Calculated properties

When Zn3SeS2 [Cc, no. 9] is calculated with G₀W₀@r²SCAN, before the exciton, the theoretical G0W0 band gap without excitonic effects is 3.37 eV.
When C26H26O2N10S14 [P-1, no. 2] is calculated with G₀W₀@r²SCAN, before the exciton, the theoretical G0W0 band gap without excitonic effects is 2.65 eV.